Formula; Space group; System; Theory; Result; observed
HfZrFeGe2; C2/m, no. 12; -; r2SCAN; "E above hull 49 meV per atom; atomization energy per atom 5.53 eV/atom; electronic density of states at the Fermi level N(E_F) 0.41 per eV per atom; bare Sommerfeld coefficient 4.85 mJ/(mol K²); density 9.21 g/cm³; formation energy per atom including spin-orbit coupling -0.636 eV/atom"; -
Co5Al4; I4/mmm, no. 139; -1.5% isotropic strain within the (001) plane; PBEsol+DMFT; Sommerfeld parameter γ 39.609 mJ/(mol K²); -
LaYCuSi3; Fmmm, no. 69; -; r2SCAN; "E above hull 8 meV per atom; atomization energy per atom 5.12 eV/atom; electronic density of states at the Fermi level N(E_F) 0.29 per eV per atom; bare Sommerfeld coefficient 4.14 mJ/(mol K²); density 5.17 g/cm³"; -
Sc2Co; I4/mcm, no. 140; -; PBEsol, harmonic; "edge ratio ν_high/ν_low of the lowest-frequency vibrational band gap calculated with PBEsol (1 if no gap opens) 1; harmonic ZPVE at the GGA-PBEsol level 29.2 meV per atom; PBEsol vibrational entropy S_vib at 298 K 103.5 J/(mol K)"; -
Sr2RhIrGa4; Amm2, no. 38; -; r2SCAN; "E above hull 44 meV per atom; atomization energy per atom 4.07 eV/atom; electronic density of states at the Fermi level N(E_F) 0.47 per eV per atom; bare Sommerfeld coefficient 8.96 mJ/(mol K²); density 7.28 g/cm³; formation energy per atom including spin-orbit coupling -0.628 eV/atom"; -
TiTaGe; P4/nmm, no. 129; -; PBEsol+DMFT; Sommerfeld parameter γ 4.497 mJ/(mol K²); -
Ta3W5; Im-3m; -; PET-MAD, by thermodynamic integration; "m.p. (universal ML force field) 2669 K; uMLIP-predicted latent heat of melting 393.6 kJ/mol; relative volume change upon melting from a universal machine-learning interatomic potential 5.6 %"; -
Sc6MoO12; R-3, no. 148; -; r²SCAN, harmonic; "r2SCAN vibrational entropy at 298 K 325 J/(mol K); highest optical phonon frequency at the Gamma point calculated with r2SCAN without LO/TO splitting 804 cm-1; frequency of the most unstable phonon mode from r2SCAN (negative, or 0 if all modes are stable) 0 cm-1; r2SCAN frequency of the lowest optical mode at Γ (negative values denote imaginary frequencies) 124 cm-1; ⟨ω_ph⟩ (r2SCAN) 374 cm-1; DFT-r2SCAN zero point energy 69.6 meV per atom"; -
CaPd2Al2; I4/mmm, no. 139; -; r2SCAN; "E above hull 47 meV per atom; atomization energy per atom 4.28 eV/atom; electronic density of states at the Fermi level N(E_F) 0.48 per eV per atom; bare Sommerfeld coefficient 5.70 mJ/(mol K²); density 5.39 g/cm³"; -
Ag2GeP2; I-42d, no. 122; -; r2SCAN; "E above hull 36 meV per atom; atomization energy per atom 3.29 eV/atom; electronic density of states at the Fermi level N(E_F) 0.005 per eV per atom; bare Sommerfeld coefficient 0.065 mJ/(mol K²); density 6.05 g/cm³"; -
double perovskite NaLa2RuO6; -; -; r2SCAN; "vibrational entropy at 50 K 17 J/(mol K); vibrational entropy at 100 K 60 J/(mol K); vibrational entropy at 200 K 149 J/(mol K); vibrational entropy at 298 K 222 J/(mol K); vibrational entropy at 600 K 377 J/(mol K); vibrational entropy at 1000 K 500 J/(mol K)"; -
Ba2Ag3ZnGa4; P-4m2; -; r2SCAN; "E above hull 63 meV per atom; atomization energy per atom 2.86 eV/atom; electronic density of states at the Fermi level N(E_F) 0.58 per eV per atom; bare Sommerfeld coefficient 13.6 mJ/(mol K²); density 6.76 g/cm³"; -
V3Mn8Ga; P3m1, no. 156; -; r2SCAN; "E above hull 261 meV per atom; atomization energy per atom 3.48 eV/atom; electronic density of states at the Fermi level N(E_F) 0.72 per eV per atom; bare Sommerfeld coefficient 20.3 mJ/(mol K²); density 6.91 g/cm³"; -
MgSe; Pmmn; -; PBEsol; "frequency of the lowest Γ-point optical mode (negative values denote imaginary frequencies) 34.78 cm-1; linear CTE α_avg (300 K) 1.689 ×10⁻⁶ K⁻¹; mean Gruneisen parameter ⟨γ⟩ (300 K) 0.114; constant-pressure heat capacity at 300 K 46.04 J/(mol K); entropy S at T = 298.15 K 68.76 J/(mol K)"; "MgSe (phase not stated): standard entropy 62.8 J/(mol K) (298 K); MgSe (rock salt, Fm-3m): heat capacity 47.98 J/(mol K) (298 K)"
InGa2Al2Sb5; I-4m2, no. 119; -; PBEsol; "frequency of the lowest Γ-point optical mode (negative values denote imaginary frequencies) 36.45 cm-1; linear CTE α_avg (300 K) 4.178 ×10⁻⁶ K⁻¹; mean Gruneisen parameter ⟨γ⟩ (300 K) 0.488; constant-pressure heat capacity at 300 K 235.2 J/(mol K); entropy S at T = 298.15 K 385.3 J/(mol K)"; -
Y6C2O2N; C2/m, no. 12; -; r2SCAN; "E above hull 15 meV per atom; atomization energy per atom 6.36 eV/atom; electronic density of states at the Fermi level N(E_F) 0.21 per eV per atom; bare Sommerfeld coefficient 5.5 mJ/(mol K²); density 5.45 g/cm³"; -